DFT results

Compound & Symmetry & System & Functional & Vacuum work function [eV] \\
\hline
Pd2Ag11Zn7 & P4/mmm & (113) surface & PBEsol & 4.5 \\
orthorhombic Mo8WTa3(001) & Immm & slab thickness = 9.5 Å & r2SCAN & 4.0 \\
Sr6Rh5O15 & R32 & (21-31) surface, ending in Sr over SrO, half a plane of O, O, Rh, O (out of SrO), O, RhO (out of RhO2) and SrO & r2SCAN & 2.9 \\
Ti6Pt7Al16 & Fm-3m & (111) surface, ending in 3 Ti over 3 Al & r2SCAN & 4.3 \\
tetragonal Al2BaSi2(101) & I4/mmm & terminated by half a layer of Ba, with Al beneath & r2SCAN & 2.5 \\
tetragonal RhNdSi3(101) & I4mm & Nd-terminated, with Si beneath & r2SCAN & 2.3 \\
monoclinic Er3Pr2Se6(131) & C2/m & - & r2SCAN+rVV10 & 2.9 \\
orthorhombic Rh3W(001) & Pmmn & slab thickness = 4.7 Å & HSE06 & 5.1 \\
monoclinic Ti2Zr2C3(201) & C2/m & - & r2SCAN & 3.4 \\
LaYAg2Sn2 & P3m1 & (10-10) surface, ending in Ag (out of AgSn) over AgSn & r2SCAN & 4.0 \\
orthorhombic RhPdCuS4(011) & Imma & Pd-terminated, with Cu beneath & r2SCAN & 4.3 \\
cubic PdLi2Sb(100) & F-43m & terminated by half a layer of LiPd, with LiSb beneath & r2SCAN & 3.5 \\
hexagonal Mn2Er(10-11) & P6_3/mmc & terminated by half a layer of Mn, with Er beneath & r2SCAN & 2.9 \\
L12 Pd3V(110) & - & terminated by half a layer of VPd, with 2 Pd beneath & r2SCAN & 4.5 \\
orthorhombic titanium monoboride (TiB) & Pnma & (001) slab, Ti-terminated, with B beneath & r2SCAN & 3.7 \\
tetragonal CuSrGe(110) & I4_1md & slab thickness = 6.1 Å & vdW-DF3-opt1 & 3.6 \\